Computed values

wolframite-type scandium tantalate by r2SCAN meta-GGA → static k value 22.2
K$_{4}$IO$_{6}$ (space group R-3c, rhombohedral) by r2SCAN meta-GGA → iodine 5p density of states at the Fermi energy per eV per iodine atom 0.001, oxygen 2p density of states at the Fermi energy per eV per oxygen atom 0.94
intermetallic V$_{2}$Co$_{2}$Pt (space group P4/mbm, tetragonal) by r2SCAN meta-GGA → real part of the dielectric function at 633 nm 16, imaginary part of the dielectric function at 633 nm 41
Y4Ni3Al (space group Pmm2) by r²SCAN, for the best-conducting or the mean polarisation → lowest plasmon energy (best-conducting or mean polarization) 13.16 eV
CuGeSiP3 (space group Cc) by r2SCAN meta-GGA → effective mass of electrons 0.30 m_0
calcium lanthanum selenide (CaLaSe$_{2}$) (space group I4$_{1}$/amd, tetragonal), P replacing Se (P$_{Se}$), substitution level 1/16 by HSE06 hybrid DFT → DOS near E$_{F}$ (about ±0.4 eV) 0.306 states/eV per atom
titanium niobium vanadium nitride (TiNb$_{2}$VN$_{4}$) (space group Pmm2, orthorhombic) by PET-OMAD-S (machine-learned potential) → ΔH$_{f}$ -1.45 eV/atom
Ba$_{2}$ScSbO$_{6}$ (space group Fm-3m, cubic), +2.25% isotropic strain within the (001) plane by r2SCAN meta-GGA → static k value 24.7; vs experiment: unstrained Ba2ScSbO6 (tetragonal): static permittivity 24.3 (at 1 MHz)
Sr$_{4}$N$_{2}$HCl (space group R-3m, rhombohedral) by r²SCAN+D3(BJ)-ATM → lowest zone-centre optic mode frequency (negative when imaginary) 45.66 cm⁻¹, mean clamped-ion dielectric constant 4.662, directionally averaged long-wavelength refractive index 2.159, extraordinary minus ordinary refractive index -0.078
intermetallic La$_{8}$Au$_{2}$Ga (space group C2/m, monoclinic) by r2SCAN meta-GGA → width of the photon-energy range with hyperbolic dispersion 0.00 eV, ⟨ε$_{2}$^inter⟩ (800–2500 nm) 52
silver tin telluride (Ag$_{2}$SnTe$_{3}$) (space group Imm2, orthorhombic), (1 0 1) surface plane, 3 Te termination above Sn by r²SCAN+rVV10 → vacuum work function 5.75 eV
C$_{10}$H$_{7}$F$_{3}$N$_{2}$O$_{2}$S (space group P-1, triclinic) by r²SCAN+rVV10 → C 2p electron count per atom (filled states) 2.7, carbon 2p band centre (filled states only, valence band top at zero) -4.98 eV, H 1s electron count per atom (filled states) 0.7, hydrogen 1s band centre (filled states only, valence band top at zero) -5.78 eV, O 2p electron count per atom (filled states) 4.8, oxygen 2p band centre (filled states only, valence band top at zero) -3.26 eV
ThTe2Br2 (space group C2/m) by r²SCAN+rVV10 → computed minimum direct band gap with spin-orbit coupling 0.57 eV
Sr$_{2}$MnAsO$_{6}$ (space group I4/m, tetragonal) by r²SCAN+U → μ_0M_s 0.41 T
In$_{2}$Se$_{2}$S (space group C2/m, monoclinic), Mg replacing In (Mg$_{In}$), 4i site at (0.34, 0, -0.0), under the growth conditions most favorable for the defect by r²SCAN+rVV10 with HSE06 band edges (remark: further charges may be stable; The perfect crystal gains by a distortion that a defect or a carrier set off in another calculation, so it is probably unstable at 0 K, and these numbers are for the undistorted form) → defect formation energy at mid-gap 0.75 eV
Ti2Cr (space group I4/mmm), +3% biaxial strain in the (001) plane by DFT-LDA → cell volume per atom 14.4 Å^3/atom